DFT results

Zn3Fe8GaO16 in Pm; r2SCAN+U; vibrational entropy S_vib at T = 50 K: 22 J/(mol K); vibrational entropy S_vib at T = 100 K: 104 J/(mol K); vibrational entropy S_vib at T = 200 K: 319 J/(mol K); vibrational entropy S_vib at T = 298 K: 512 J/(mol K); vibrational entropy S_vib at T = 600 K: 938 J/(mol K); vibrational entropy S_vib at T = 1000 K: 1280 J/(mol K)
ordered Ba0.25Ca0.75Te in P63/mmc; r2SCAN+rVV10; vibrational entropy S_vib at T = 50 K: 13.2 J/(mol K); vibrational entropy S_vib at T = 100 K: 35.4 J/(mol K); vibrational entropy S_vib at T = 200 K: 65.6 J/(mol K); vibrational entropy S_vib at T = 298 K: 84.8 J/(mol K); vibrational entropy S_vib at T = 600 K: 119.0 J/(mol K); vibrational entropy S_vib at T = 1000 K: 144.4 J/(mol K)
Li3Ca2USe6 in C2/m; r²SCAN; vibrational entropy S_vib at T = 50 K: 49 J/(mol K); vibrational entropy S_vib at T = 100 K: 154 J/(mol K); vibrational entropy S_vib at T = 200 K: 320 J/(mol K); vibrational entropy S_vib at T = 298 K: 432 J/(mol K); vibrational entropy S_vib at T = 600 K: 635 J/(mol K); vibrational entropy S_vib at T = 1000 K: 787 J/(mol K)
Cu2MnSnTe4 in I-42m; r2SCAN+rVV10; vibrational entropy S_vib at T = 50 K: 60.8 J/(mol K); vibrational entropy S_vib at T = 100 K: 144.8 J/(mol K); vibrational entropy S_vib at T = 200 K: 263.2 J/(mol K); vibrational entropy S_vib at T = 298 K: 338.4 J/(mol K); vibrational entropy S_vib at T = 600 K: 475.2 J/(mol K); vibrational entropy S_vib at T = 1000 K: 576.8 J/(mol K)
Na3BaSr2Sb3 in Amm2; r2SCAN+rVV10; vibrational entropy S_vib at T = 50 K: 58.5 J/(mol K); vibrational entropy S_vib at T = 100 K: 159.3 J/(mol K); vibrational entropy S_vib at T = 200 K: 297.0 J/(mol K); vibrational entropy S_vib at T = 298 K: 382.5 J/(mol K); vibrational entropy S_vib at T = 600 K: 537.3 J/(mol K); vibrational entropy S_vib at T = 1000 K: 651.6 J/(mol K)
211 MAX phase V2AlC; r²SCAN; vibrational entropy S_vib at T = 50 K: 1.2 J/(mol K); vibrational entropy S_vib at T = 100 K: 10.0 J/(mol K); vibrational entropy S_vib at T = 200 K: 39.2 J/(mol K); vibrational entropy S_vib at T = 298 K: 66.0 J/(mol K); vibrational entropy S_vib at T = 600 K: 125.6 J/(mol K); vibrational entropy S_vib at T = 1000 K: 174.0 J/(mol K)
GdTa7O19 in P-6c2; r²SCAN; vibrational entropy S_vib at T = 50 K: 43 J/(mol K); vibrational entropy S_vib at T = 100 K: 140 J/(mol K); vibrational entropy S_vib at T = 200 K: 354 J/(mol K); vibrational entropy S_vib at T = 298 K: 535 J/(mol K); vibrational entropy S_vib at T = 600 K: 932 J/(mol K); vibrational entropy S_vib at T = 1000 K: 1256 J/(mol K)
Pd2Sc2O7 in Fd-3m; r²SCAN; vibrational entropy S_vib at T = 50 K: 6 J/(mol K); vibrational entropy S_vib at T = 100 K: 31 J/(mol K); vibrational entropy S_vib at T = 200 K: 104 J/(mol K); vibrational entropy S_vib at T = 298 K: 175 J/(mol K); vibrational entropy S_vib at T = 600 K: 336 J/(mol K); vibrational entropy S_vib at T = 1000 K: 469 J/(mol K)
NaErS2 in R-3m; r²SCAN; vibrational entropy S_vib at T = 50 K: 11.6 J/(mol K); vibrational entropy S_vib at T = 100 K: 40.0 J/(mol K); vibrational entropy S_vib at T = 200 K: 90.8 J/(mol K); vibrational entropy S_vib at T = 298 K: 126.8 J/(mol K); vibrational entropy S_vib at T = 600 K: 193.6 J/(mol K); vibrational entropy S_vib at T = 1000 K: 244.0 J/(mol K)
Zn2Mo3O8 in P63mc; r2SCAN+U; vibrational entropy S_vib at T = 50 K: 9 J/(mol K); vibrational entropy S_vib at T = 100 K: 44 J/(mol K); vibrational entropy S_vib at T = 200 K: 135 J/(mol K); vibrational entropy S_vib at T = 298 K: 221 J/(mol K); vibrational entropy S_vib at T = 600 K: 411 J/(mol K); vibrational entropy S_vib at T = 1000 K: 568 J/(mol K)
NaTlAc2Te4 in P2/m; r2SCAN+rVV10; vibrational entropy S_vib at T = 50 K: 92.0 J/(mol K); vibrational entropy S_vib at T = 100 K: 200.8 J/(mol K); vibrational entropy S_vib at T = 200 K: 329.6 J/(mol K); vibrational entropy S_vib at T = 298 K: 408.0 J/(mol K); vibrational entropy S_vib at T = 600 K: 546.4 J/(mol K); vibrational entropy S_vib at T = 1000 K: 648.0 J/(mol K)
laurionite-type Pb(OH)I; r²SCAN; vibrational entropy S_vib at T = 50 K: 34.0 J/(mol K); vibrational entropy S_vib at T = 100 K: 66.8 J/(mol K); vibrational entropy S_vib at T = 200 K: 110.8 J/(mol K); vibrational entropy S_vib at T = 298 K: 140.8 J/(mol K); vibrational entropy S_vib at T = 600 K: 199.2 J/(mol K); vibrational entropy S_vib at T = 1000 K: 244.8 J/(mol K)
Nb2Co2GaBi in I-42d; r²SCAN; vibrational entropy S_vib at T = 50 K: 12.6 J/(mol K); vibrational entropy S_vib at T = 100 K: 51.0 J/(mol K); vibrational entropy S_vib at T = 200 K: 125.4 J/(mol K); vibrational entropy S_vib at T = 298 K: 178.8 J/(mol K); vibrational entropy S_vib at T = 600 K: 279.0 J/(mol K); vibrational entropy S_vib at T = 1000 K: 354.6 J/(mol K)
SrP3 in C2/m; r²SCAN; vibrational entropy S_vib at T = 50 K: 10.8 J/(mol K); vibrational entropy S_vib at T = 100 K: 35.2 J/(mol K); vibrational entropy S_vib at T = 200 K: 79.2 J/(mol K); vibrational entropy S_vib at T = 298 K: 112.4 J/(mol K); vibrational entropy S_vib at T = 600 K: 177.2 J/(mol K); vibrational entropy S_vib at T = 1000 K: 227.2 J/(mol K)
La3BeVS7 in P63; r²SCAN; vibrational entropy S_vib at T = 50 K: 36 J/(mol K); vibrational entropy S_vib at T = 100 K: 113 J/(mol K); vibrational entropy S_vib at T = 200 K: 253 J/(mol K); vibrational entropy S_vib at T = 298 K: 356 J/(mol K); vibrational entropy S_vib at T = 600 K: 553 J/(mol K); vibrational entropy S_vib at T = 1000 K: 703 J/(mol K)
Lu3ScO6 in R-3; r²SCAN; vibrational entropy S_vib at T = 50 K: 14 J/(mol K); vibrational entropy S_vib at T = 100 K: 51 J/(mol K); vibrational entropy S_vib at T = 200 K: 134 J/(mol K); vibrational entropy S_vib at T = 298 K: 206 J/(mol K); vibrational entropy S_vib at T = 600 K: 359 J/(mol K); vibrational entropy S_vib at T = 1000 K: 481 J/(mol K)
Pu(BH4)2 in R-3m; r²SCAN; vibrational entropy S_vib at T = 50 K: 18 J/(mol K); vibrational entropy S_vib at T = 100 K: 40 J/(mol K); vibrational entropy S_vib at T = 200 K: 85 J/(mol K); vibrational entropy S_vib at T = 298 K: 124 J/(mol K); vibrational entropy S_vib at T = 600 K: 223 J/(mol K); vibrational entropy S_vib at T = 1000 K: 323 J/(mol K)
Na2PbI4 in Cmmm; r2SCAN+rVV10; vibrational entropy S_vib at T = 50 K: 86.1 J/(mol K); vibrational entropy S_vib at T = 100 K: 179.2 J/(mol K); vibrational entropy S_vib at T = 200 K: 291.2 J/(mol K); vibrational entropy S_vib at T = 298 K: 359.1 J/(mol K); vibrational entropy S_vib at T = 600 K: 480.2 J/(mol K); vibrational entropy S_vib at T = 1000 K: 569.1 J/(mol K)
Rb2NiF6 in Fm-3m; r2SCAN+U; vibrational entropy S_vib at T = 50 K: 37.8 J/(mol K); vibrational entropy S_vib at T = 100 K: 96.3 J/(mol K); vibrational entropy S_vib at T = 200 K: 189.0 J/(mol K); vibrational entropy S_vib at T = 298 K: 258.3 J/(mol K); vibrational entropy S_vib at T = 600 K: 399.6 J/(mol K); vibrational entropy S_vib at T = 1000 K: 510.3 J/(mol K)
ZnMnCr4Se8 in F-43m; r²SCAN; vibrational entropy S_vib at T = 50 K: 39 J/(mol K); vibrational entropy S_vib at T = 100 K: 140 J/(mol K); vibrational entropy S_vib at T = 200 K: 321 J/(mol K); vibrational entropy S_vib at T = 298 K: 447 J/(mol K); vibrational entropy S_vib at T = 600 K: 682 J/(mol K); vibrational entropy S_vib at T = 1000 K: 858 J/(mol K)
Fe(H2PO4)2·2H2O in P21/c; r2SCAN+U+rVV10; vibrational entropy S_vib at T = 50 K: 21 J/(mol K); vibrational entropy S_vib at T = 100 K: 71 J/(mol K); vibrational entropy S_vib at T = 200 K: 174 J/(mol K); vibrational entropy S_vib at T = 298 K: 262 J/(mol K); vibrational entropy S_vib at T = 600 K: 483 J/(mol K); vibrational entropy S_vib at T = 1000 K: 691 J/(mol K)
ErAsSe in Pnma; r²SCAN; vibrational entropy S_vib at T = 50 K: 12.0 J/(mol K); vibrational entropy S_vib at T = 100 K: 40.5 J/(mol K); vibrational entropy S_vib at T = 200 K: 83.7 J/(mol K); vibrational entropy S_vib at T = 298 K: 111.9 J/(mol K); vibrational entropy S_vib at T = 600 K: 163.2 J/(mol K); vibrational entropy S_vib at T = 1000 K: 201.3 J/(mol K)
La2CoGaO6 in R-3; r2SCAN+U; vibrational entropy S_vib at T = 50 K: 13 J/(mol K); vibrational entropy S_vib at T = 100 K: 51 J/(mol K); vibrational entropy S_vib at T = 200 K: 135 J/(mol K); vibrational entropy S_vib at T = 298 K: 207 J/(mol K); vibrational entropy S_vib at T = 600 K: 360 J/(mol K); vibrational entropy S_vib at T = 1000 K: 482 J/(mol K)
YAuTe2 in R3m; r2SCAN+rVV10; vibrational entropy S_vib at T = 50 K: 39.6 J/(mol K); vibrational entropy S_vib at T = 100 K: 87.2 J/(mol K); vibrational entropy S_vib at T = 200 K: 149.2 J/(mol K); vibrational entropy S_vib at T = 298 K: 187.6 J/(mol K); vibrational entropy S_vib at T = 600 K: 256.4 J/(mol K); vibrational entropy S_vib at T = 1000 K: 307.2 J/(mol K)